We ran r2SCAN on monoclinic HfZr$_2$Ni$_3$PdAs$_4$ (Pm, no. 6) and found that its states at the Fermi level is 0.14 per eV per atom.